crystal; symmetry; system; functional; remark; result; expt.
Mo3RuN4; P-6m2, hexagonal; -; DFT-r2SCAN; -; lowest zone-center optical phonon frequency (negative if imaginary) -219.1 1/cm; -
ScInCu2O4; R-3m, rhombohedral; -; DFT-PBEsol; -; lowest zone-center optical phonon frequency (negative if imaginary) 44.45 1/cm; -
ordered Hg0.5Cd0.5Te; P-4m2, tetragonal; -; PET-OMAD-S (machine-learned potential); -; lowest zone-center optical phonon frequency (negative if imaginary) 16.91 1/cm; -
lithium iodide (LiI); P6_3/mmc, hexagonal; -; DFT-PBEsol; -; lowest zone-center optical phonon frequency (negative if imaginary) 60.71 1/cm; -
aluminium thiophosphate (AlPS4); I222, orthorhombic; +2.4% biaxial strain parallel to (001); MACE-MPA-0+D3(BJ) (machine-learned potential); doubtful: it relaxed to a cell whose proportions differ from the given one's by over 8%; lowest zone-center optical phonon frequency (negative if imaginary) 63.06 1/cm; -
SnHgCO; R3m, rhombohedral; sheared by +3.6% between the [1-100] and [0001] axes; DFT-PBE; -; lowest zone-center optical phonon frequency (negative if imaginary) 25.79 1/cm; -
WC-type niobium mononitride; P-6m2, hexagonal; -2% biaxial strain parallel to (11-20); DFT-PBEsol; -; lowest zone-center optical phonon frequency (negative if imaginary) 548.4 1/cm; -
cubic boron monoarsenide; F-43m, cubic; +3.6% uniaxial strain parallel to [111]; DFT-PBEsol; -; "lowest zone-center optical phonon frequency (negative if imaginary) 645.6 1/cm; lattice thermal conductivity at 300 K, averaged over x, y and z 1050 W/(m K); basal-plane (⊥ c) lattice thermal conductivity at T = 300 K 1074 W/(m K); κ_L,c(300 K) 999.8 W/(m K); Tr(κ_L)/3 at 300 K with zero isotopic mass variance 1199 W/(m K)"; "unstrained BAs (cubic, F-43m): thermal conductivity = 1300 W/(m K); unstrained BAs (zincblende, F-43m): thermal conductivity = 1300 W/(m K) (single crystal, 298 K), thermal conductivity = 1260 W/(m K) (single crystal, 298 K, isotopically pure 10B, highest of many spots, time-domain thermoreflectance)"
L21 AlPd2Sc; -; -; DFT (LDA); -; lowest zone-center optical phonon frequency (negative if imaginary) 103.0 1/cm; -
ordered Cd0.5Zn0.5S; R3m, rhombohedral; -; DFT-PBEsol; -; lowest zone-center optical phonon frequency (negative if imaginary) 51.82 1/cm; -
MoSi2-type Ti2Pd; I4/mmm; +1.5% biaxial strain in the (001) plane, other dimensions held; MEAM (force field); doubtful: it relaxed to a cell whose proportions differ from the given one's by over 8%; lowest zone-center optical phonon frequency (negative if imaginary) 178.1 1/cm; -
RbO3Cl; R3m, rhombohedral; -; DFT-PBEsol; -; lowest zone-center optical phonon frequency (negative if imaginary) 74.17 1/cm; -